Computed values

tetragonal intermetallic Li₂Pt₂Zn₃Al (space group P4̄m2, tetragonal) by r2SCAN meta-GGA => unscreened plasma energy of free electrons 7.58 eV, least unscreened plasma energy over polarisations 7.52 eV, lowest plasmon 14.64 eV, plasmonic quality −ε1/ε2 at 633 nm 3.1, sunlight absorbed by an opaque piece 19 %, daylight through a 10 nm film 50 %
TaNbS4 (space group P-6m2) by r2SCAN+rVV10 => resistivity times mean free path along worst axis 82.9 ×10⁻¹⁶ Ω m², spin polarisation of current 15 %
chalcopyrite ZnGeP₂ (space group I4̄2d, tetragonal), (100) surface plane by r2SCAN meta-GGA => surface energy 0.98 J/m2
NaPdF3 (space group P21/m) by r2SCAN meta-GGA => mean electron mass 3.50 m_e
cubic barium iridium oxide (Ba₃IrO₆) (space group Fm3̄m, cubic) by r2SCAN meta-GGA => energy above hull 47 meV/atom, cohesive energy 5.21 eV/atom, density 6.82 g/cm³, formation energy with spin-orbit coupling -2.187 eV/atom
monoclinic HgCu₂GeTe₂Se₂ (space group C2, monoclinic), (100) surface plane, half a layer of Cu termination above Te by r2SCAN+rVV10 => outer atoms move out from slab middle (Cu) -1.20 Å
tetragonal titanium indium nitride (Ti₂InN) (space group P4/nmm, tetragonal) by r2SCAN meta-GGA => net moment 0.00 μB/atom
orthorhombic Sc₄SnCBi (space group Cmcm, orthorhombic) by r2SCAN meta-GGA => interband ε2 (3 eV) 13, interband ε2 (5 eV) 9.4
tetragonal CdCuAgSiS₄ (space group I4̄, tetragonal), (103) surface plane, Ag termination above S, from the bulk band edges by r2SCAN meta-GGA => surface electron affinity 4.17 eV
K3CaF6 (space group P21/c) by r2SCAN meta-GGA => field gradient Vzz (Ca) -2.17 ×10²¹ V/m², field gradient's asymmetry (Ca) 0.98, quadrupole coupling size (Ca) 2.14 MHz, highest NQR line (Ca) 0.411 MHz
15R-ZnS, (112̄0) surface plane, ZnS termination above ZnS, from the bulk band edges by r2SCAN meta-GGA => surface ionization energy 6.30 eV; vs experiment: ZnS (phase not stated): surface ionisation energy = 7.5 eV (photothreshold)
tetragonal titanium silicide (Ti₂Si₅) (space group I4/mmm, tetragonal) by r2SCAN meta-GGA => volume 15.6 Å³/atom